At the r²SCAN level, WFeB2 (Pnma) (-1% [001] uniaxial strain) shows a lattice constant a of 5.223 Å, a lattice constant b of 3.201 Å, a lattice constant c of 8.701 Å, a density of 11.93 g/cm³, a mean distance to the nearest neighbour of 1.969 Å and a shortest distance from Fe to its first shell of neighbours of 2.010 Å. At the r²SCAN level, CaLaNi2Ga4 (Amm2) shows a quadrupole coupling size (La) of 61.3 MHz and a highest NQR line (La) of 12.2 MHz. According to r2SCAN+rVV10, NaAt·2H2O (P-1) has a hole mass (along [101]) of 1.4 m_e, a hole mass (at 22° from [011]) of 17 m_e and a hole mass (at 26° from [10−1]) of 48 m_e. According to r2SCAN+SOC, Sr2VN3 (Cmce) has a undoped Seebeck coefficient (a, 900 K) of -382 μV/K and a undoped Seebeck coefficient (b, 900 K) of 377 μV/K.